DFT results

formula	symmetry	theory	mean Pd–neighbor distance (6 nearest neighbors) [Å]
PdPtTe₁₀	P1̄	DFT (r2SCAN)	2.776